Simulation summary

| formula | space group | system | method | orientationally averaged lattice thermal conductivity κ_lat with boundary scattering in 50 nm grains and the mass of one element changed (r²SCAN-BTE, T = 300 K) [W/(m·K)] |
|---|---|---|---|---|
| Mg2GeO4 | Fd-3m | temperature: 300, grain: 50, mass of: Ge, mass: 28.1 | Boltzmann equation in r2SCAN, with Ge's mass set to 28.1 | 17.47 |